Calculated properties

[HSE06 with spin–orbit coupling] Aurivillius-phase CaBi2Ta2O9 (Cmc2_1, No. 36), mobile holes (h⁺): (PF/τ)_max (300 K) = 12 ×10¹⁰ W/(m K² s), (PF/τ)_max (600 K) = 21 ×10¹⁰ W/(m K² s), (PF/τ)_max (900 K) = 25 ×10¹⁰ W/(m K² s)
[HSE06 with spin–orbit coupling] rhombohedral SnTe, mobile electrons: (PF/τ)_max (300 K) = 29 ×10¹⁰ W/(m K² s), (PF/τ)_max (600 K) = 110 ×10¹⁰ W/(m K² s), (PF/τ)_max (900 K) = 230 ×10¹⁰ W/(m K² s)
[r2SCAN] Li2ZnGeS4 (Pc, No. 7): hole Fröhlich coupling constant = 1.53, E_bind of the hole polaron = 72 meV, effective longitudinal optical phonon frequency = 46 meV
[r2SCAN+rVV10] Ga2TeS2 (I4_1md, No. 109): B0 = 33 GPa
[r2SCAN] NaYSi2O6 (P2_1/c, No. 14): density of states effective mass for electrons = 0.51 m₀, effective density of states at the conduction band edge at 300 K = 9.1e+18 cm⁻³, spacing of the two lowest CBs = 0.64 eV, mh* = 6.2 m₀, density of states effective mass of holes = 11 m₀, NV (300 K) = 9.7e+20 cm⁻³
[MACE-MPA-0 (machine-learned potential)] HfZr2 (P-6m2, No. 187): E_form = 0.05 eV per atom
[LDA] UPd5Al2 (I4/mmm, No. 139): magnetization M = 0.26 Bohr magnetons per atom
[r2SCAN+rVV10] La2Y2CBi2 (I4/mmm, No. 139): plasma energy = 2.62 eV, rms Fermi velocity ⟨v_F²⟩^(1/2) = 3.08 ×10⁵ m/s, ρ0λ product = 25.4 ×10⁻¹⁶ Ω m², minimum plasma frequency = 2.32 eV, largest principal value of ωp = 2.75 eV, product of resistivity and electron mean free path along the most favourable axis = 23.2 ×10⁻¹⁶ Ω m²
[r2SCAN+rVV10] Ru2Si(100) (Pnma)/Co(10-10) (P6_3/mmc) junction: work of interfacial separation = 4.83 J m-2, shortest distance across the interface = 2.39 Å, work function difference (Ru2Si minus Co) = 0.03 eV
[r2SCAN] TaCu5Zn4 (P4/mmm, No. 123): average Bader volume of Ta = 15.3 Å³, average Bader volume of Cu = 13.0 Å³, average Bader volume of Zn = 12.2 Å³
[r2SCAN] Sr5H(PO4)3 (P63/m): r2SCAN gap without SOC = 4.92 eV
[r2SCAN with HSE06 band edges] Sr3Al3Ge2SbO14 (P321, No. 150), Al-site Mg (Mg_Al) (remark: further charges may be stable): (0/−) defect level above the top of the valence band = 1.78 eV, (0/−) defect level below the bottom of the conduction band = 3.69 eV
[PET-OMat-S (machine-learned potential)] Fe3Ga (Immm, No. 71), -1% uniaxial strain along [010] (remark: doubtful: it relaxed to a cell whose proportions differ from the given one's by over 8%): lowest zone-center optical phonon frequency (negative if imaginary) = 159.7 cm⁻¹
[r2SCAN] Mg2CuAl (P4mm): interband ε2 at 3 eV = 6.7, interband ε2 at 5 eV = 2.4
[r2SCAN+D4] LaSiC6 (P-1, No. 2), (001)-oriented surface: specific surface energy = 0.22 J m-2
[r2SCAN+rVV10] ZnSb2F12 (P-1): shear modulus = 19.6 GPa, Young's modulus = 48.0 GPa, Poisson's ratio = 0.22, density ρ = 4.67 g/cm3, hydrostatic bulk modulus = 27.9 GPa, universal anisotropy factor AU = 0.40
[r2SCAN] Ba3Br2Cl4 (Amm2, No. 38): density ρ = 4.152 g/cm3, mean NN distance = 3.166 Å, lattice parameter along the a axis = 4.726 Å, lattice parameter b = 14.70 Å, unit cell dimension c = 8.219 Å, average distance d_avg from Br to the 4 nearest atoms = 3.229 Å
[r2SCAN] Mg6AuIn (P-6m2, No. 187): 400–700 nm absorption cross section per volume of a sphere in water in the small-particle limit = 8.8 μm²/μm³, 700–1350 nm absorption cross section per volume of a sphere in water in the small-particle limit = 2.1 μm²/μm³
[BLYP] YS2 (P4_2/mnm, No. 136): electronic density of states near the Fermi level (within about 0.2 eV) = 1.332 states/eV per atom
[r2SCAN] K3Ca2BiO6 (C2/m, No. 12): mh at 2° to [100] = 3.6 m₀, mh* (∥ b) = 4.7 m₀, valence-band hole effective mass at an angle of 2° to the reciprocal axis c* = 8.2 m₀
[r2SCAN with spin–orbit coupling] C10H16Cl2N4O3 (P-1, No. 2): hole-band spin splitting = 0.00 meV, VB spin-splitting coefficient α = 0.00 eV Å, conduction band spin-splitting energy = 0.00 meV, spin-splitting coefficient αCB = 0.00 eV Å
[evGW@r2SCAN] rock-salt MgSe: computed band gap Eg = 3.45 eV [expt.: MgSe (zinc blende, F-43m): band gap 4.05 eV (300 K)]
[HSE06] AgCu2PS4 (Pmn2_1, No. 31), S-site F (F_S), site 4b at 0.22 0.66 0.63: (+/−) defect level above the top of the valence band = 1.36 eV, (+/−) defect level below the bottom of the conduction band = 1.06 eV
[MS-B86bl] PdCuAsO (P4/nmm), +1.5% biaxial strain in the (001) plane, other dimensions held: electronic density of states near the Fermi level (within about 0.2 eV) = 0.541 states/eV per atom